Simulation summary

| Crystal | Space group | Functional | Interband contribution to ε_2 at 0.5 eV | Interband contribution to ε_2 at 0.75 eV | Interband contribution to ε_2 at 1 eV | Interband contribution to ε_2 at 1.25 eV | Interband contribution to ε_2 at 1.5 eV | Interband contribution to ε_2 at 2 eV |
|---|---|---|---|---|---|---|---|---|
| CaAg2In2 | C2/m, No. 12 | r²SCAN | 39 | 36 | 27 | 24 | 18 | 17 |